Simulation summary

r2SCAN meta-GGA predicts that Ir2RuSc3Ge3 in No. 38 has an electric field gradient Vzz at Ru of 8.31 ×10²¹ V/m², a magnitude of the Ru quadrupole coupling constant of 92.4 MHz and a maximum ruthenium nuclear quadrupole resonance (NQR) frequency of 27.5 MHz.
r2SCAN meta-GGA gives RhMgPr in No. 62 a bulk modulus B of 77 GPa.
r2SCAN meta-GGA predicts that Pd2BaAs2 in No. 139 has a free-carrier plasma frequency of 4.09 eV, a square root of the mean-square Fermi velocity of 6.03 ×10⁵ m/s, a ρ0 × λ of 19.1 ×10⁻¹⁶ Ω m², an ωp,min of 2.37 eV, a maximum Drude plasma frequency of 4.72 eV and a ρλ along the most favorable axis of 14.7 ×10⁻¹⁶ Ω m².
r2SCAN+rVV10 predicts that the Mössbauer hyperfine parameters of 121Sb in PrSbTe in No. 129 has an isomeric shift of Sb referred to InSb of -1.13 mm/s, a Mössbauer quadrupole coupling of antimony of 19.79 mm/s, an electric field gradient Vzz at Sb of -45.1 ×10²¹ V/m² and an EFG asymmetry (Sb) of 0.00.
r2SCAN+rVV10 gives CaGeN in No. 129 a magnetization M of 0.0 Bohr magnetons per atom.
r2SCAN+rVV10 predicts that AuNdSb2 in No. 129 has a density of states at the Fermi level of 0.29 per eV per atom.
r2SCAN meta-GGA predicts that MoZnN2 in No. 186 (remark: the crystal is unstable) has an energy released on reaction with solid Cu of 0.32 eV per Cu atom.
BLYP predicts that ε-cobalt monosilicide has a Co spin moment of 0.00 μ_B.
r2SCAN meta-GGA predicts that Sr2Al3Si in Pmm2 has a Sr 4d PDOS at EF (states/eV/Sr atom) of 0.43, an Al 3p PDOS at EF (states/eV/Al atom) of 0.25 and a Si 3p PDOS at EF (states/eV/Si atom) of 0.14.
B1WC gives AgGaTe2 (silver gallium ditelluride) in No. 115 an absorption edge at α = 10 μm⁻¹ of 1.630 eV, a reflectivity at 589 nm of 28.59 %, a real part of the complex refractive index at 589 nm of 3.137, an optical constant k at λ = 589 nm of 0.677, a real part of the complex refractive index at 193 nm of 1.756 and an optical constant k at λ = 193 nm of 2.264. Experiment gives AgGaTe2 (chalcopyrite, I-42d) a refractive index of 3.3.
r2SCAN meta-GGA gives ThPaNi2As2 in P-3m1 a closest Ni–As contact distance of 2.34 Å, a closest Pa–Ni contact distance of 2.89 Å and a closest Th–As contact distance of 3.07 Å.
r2SCAN meta-GGA gives IrGaS in No. 31 an electron Fröhlich coupling constant of 0.332, an electron-polaron binding energy Eb of 7.9 meV, a polaron-renormalized electron effective mass of 0.63 mₑ, a Fröhlich coupling constant α for holes of 0.264, a binding energy of the hole polaron of 6.3 meV and a m_pol (holes) of 0.40 mₑ.
r2SCAN+rVV10 predicts that Si0.42Al0.23Mg0.23Sr0.12OxNy glass (N/(N+O) = 0.44) (remark: a learned potential made the glass) has an average Born effective charge of Al of 2.63 e, an average Born effective charge of Mg of 2.03 e, an average Born effective charge of N of -2.26 e, an average Born effective charge of O of -1.94 e, an average Born effective charge of Si of 2.97 e and an average Born effective charge of Sr of 2.49 e.
r2SCAN meta-GGA gives CsK2Sc(PO4)2 in P-3m1 a bulk modulus divided by modulus of rigidity of 1.68, a longitudinal speed of sound of 5.89 km/s, a sound velocity vT (shear mode) of 3.40 km/s, a mean sound speed of 3.77 km/s, a Debye temperature (ΘD) of 458 K and a theoretical minimum κL of 1.2 W/m-K.
AMSET without the carriers' screening of phonons (r2SCAN's bands fitted to HSE06's, with spin-orbit coupling) predicts that AlSiP3 in No. 62 (temperature: 600, bands: hse06, carriers: electrons, doping: 19) has an AMSET-predicted Seebeck coefficient α at 600 K for 10¹⁹ cm⁻³ electron doping of -291 μV/K, an AMSET-calculated power factor (PF) at 600 K, maximised over electron concentration of 21.5 μW/(cm K²), a maximum n-type power factor along the best axis at 600 K (AMSET) of 32.1 μW/(cm K²), an n-type power factor anisotropy at 600 K (AMSET, best-axis peak over worst-axis value at the same doping) of 2.2 and a maximum n-type thermoelectric figure of merit at 600 K for an assumed κL of 0.75.
DFT (PBEsol) predicts that AlGa3N4 in No. 215 (uniaxial [001] strain of +0.8%) has a strain energy Es of 0.320 meV/atom and an applied uniaxial stress (σ > 0 for tension) of 1.373 GPa.
r2SCAN+rVV10 with HSE06 band edges predicts that P-43m Cu3VSe4(110) on P42/mnm SnO2(100) has a valence band offset of Cu3VSe4 with respect to SnO2 of 2.84 eV and a conduction band offset of Cu3VSe4 with respect to SnO2 of 1.69 eV.
r2SCAN meta-GGA predicts that La2Sr2O5 in No. 64 has a vibrational frequency with the highest IR intensity of 152 1/cm, an integrated molar absorption coefficient of the strongest IR band of 1720 km/mol, a summed IR intensity ΣI_IR of 7240 km/mol and a highest polar LO phonon frequency of 553 1/cm.
r2SCAN meta-GGA gives ScHf3Fe4 in R-3m a ΔEf of -0.1 eV atom⁻¹.
HSE06 hybrid DFT predicts that Ba3Al2Sb4 in Pnma has a calculated E_gap of 1.1 eV.
r2SCAN+rVV10 gives C4HN5 in No. 14 a single-crystal elastic constant C11 of 24.9 GPa, a single-crystal elastic constant C12 of 12.9 GPa, a single-crystal elastic constant C13 of 9.8 GPa, a single-crystal elastic constant C22 of 16.5 GPa, a single-crystal elastic constant C23 of 7.6 GPa and a single-crystal elastic constant C33 of 69.5 GPa.
r2SCAN meta-GGA gives the (110) GaHo3O6 surface in No. 36 (O termination above Ho, from the bulk band edges) (remark: 4f levels left out) a surface electron affinity of 1.4 eV.
vdW-DF3-opt2 gives Ta3TeS in No. 63 a volume of 21 A^3/atom.
PBEsol+DMFT at 600 K with J = 0.1 eV and a fixed double counting, paramagnetic predicts that Ni2Pd3 in C2/c (j: 0.1, double counting: fixed, bands: pbesol, kelvin: 600) has a DMFT spectral gap in the paramagnetic state of 0.0 eV, a largest long-time local moment (z component, paramagnetic DMFT) of 0.71 μ_B and a maximum instantaneous local moment along a single axis (DMFT) of 1.03 μ_B.
r2SCAN meta-GGA gives Cu2BaF6 in No. 11 (remark: without LO-TO splitting) a maximum zone-center phonon frequency (no LO-TO splitting) of 492 1/cm.
r2SCAN+rVV10 predicts that Rh2CuKSe4 in No. 63 has a density of 6.48 g cm⁻³, an atomization energy per atom of 3.86 eV atom⁻¹ and a DOS at EF of 0.313 per eV per atom.
r2SCAN meta-GGA predicts that AuMoTiHf in No. 99 has an electric field gradient Vzz at Hf of 7.31 ×10²¹ V/m², an EFG asymmetry (Hf) of 0.00, a magnitude of the Hf quadrupole coupling constant of 596 MHz, a maximum hafnium nuclear quadrupole resonance (NQR) frequency of 128 MHz, an electric field gradient Vzz at Ti of 1.64 ×10²¹ V/m² and an EFG asymmetry (Ti) of 0.00.
r2SCAN meta-GGA predicts that AuAg2Ca3 in No. 123 has a total DOS at the Fermi energy calculated with SOC of 0.77 per eV per atom.
r2SCAN+rVV10 predicts that RhLa5Se4 in No. 139 has an electric field gradient Vzz at Rh of 16.6 ×10²¹ V/m² and an EFG asymmetry (Rh) of 0.00.
r2SCAN meta-GGA predicts that Sc3(SeO3)4F in P63 has a mean Bader charge on scandium atoms of 2.19 e, a mean Bader charge on selenium atoms of 2.13 e, a mean Bader charge on oxygen atoms of -1.19 e and a mean Bader charge on fluorine atoms of -0.81 e.
r2SCAN meta-GGA gives Ti2CrTl2S6 in No. 2 an absolute local spin moment on Cr including SOC of 2.71 μ_B and an absolute local spin moment on Ti including SOC of 0.37 μ_B.
r2SCAN+rVV10 predicts that PdSeO3 in P21/m (at 300 K) has a κ-weighted median phonon group velocity for transport along the least conductive direction of 1.2 km/s and a median phonon scattering time for heat-carrying modes in the direction of poorest heat conduction of 20 ps.